Crystal & Symmetry & Theory & RPA formation energy minus that of the density functional [eV per atom] \\
\hline
Sr4Pd3Ge & Pmm2 & derived from r2SCAN and from the RPA on formation and cohesion (on r2SCAN's orbitals) & 0.028 \\